DFT results

We ran r2SCAN with HSE06 band edges on Mn(Zn) in ZnInGaO₄ (space group No. 160) and found that its (3+/2+) charge transition level below the CBM is 2.15 eV, its (2+/+) charge transition level above the VBM is 1.24 eV, its (2+/+) charge transition level below the CBM is 1.77 eV, its (+/0) charge transition level above the VBM is 2.54 eV and its (+/0) charge transition level below the CBM is 0.47 eV.
We ran r2SCAN with HSE06 band edges on Liᵢ in c-In₂O₃ and found that its (+/0) charge transition level below the CBM is 0.03 eV.
When V(O) in non-crystalline Si₀.₄N₀.₄O₀.₂ (mean over sites) is calculated with HSE06 (remark: this method failed its lab check in oxides; a learned potential made the glass), the (2+/+) charge transition level below the CBM is 3.78 eV, the (+/0) charge transition level above the VBM is 0.73 eV and the (+/0) charge transition level below the CBM is 3.95 eV.
We ran r2SCAN+rVV10 with HSE06 band edges on V(Se) in As₂TeSe₂ (space group No. 12) (site 4i at 0.14 0 0.97) (remark: further charges may be stable; The perfect crystal gains by a distortion that a defect or a carrier set off in another calculation, so it is probably unstable at 0 K, and these numbers are for the undistorted form) and found that its (2+/0) charge transition level below the CBM is 0.49 eV.